Compound & Space group & Theory & Result \\
\hline
In$_{8}$Al$_{2}$AsPSb$_{8}$ & C222, No. 21 & MACE-MPA-0 (machine-learned potential) & cell volume V 1322 Å³; number of formula units Z 2; volume per atom 33.05 Å³ \\
ferroelectric perovskite cadmium metatitanate & Pna2$_{1}$, No. 33 & MACE-MPA-0 (machine-learned potential) & cell volume V 229.7 Å³; number of formula units Z 4 \\
Mn$_{2}$TiSn & Fm$\bar{3}$m, No. 225 & r²SCAN & cell volume V 259.7 Å³; number of atoms in the cell 16; volume per atom 16.23 Å³ \\
Pb$_{2}$ZrSnO$_{6}$ & Pmm2, No. 25 & PET-OMAD-S (machine-learned potential) & cell volume V 140.8 Å³; number of formula units Z 1; volume per atom 14.08 Å³ \\